HSE06 gives BaAc2O4 (I-42d) an E_form of -3.06 eV/atom.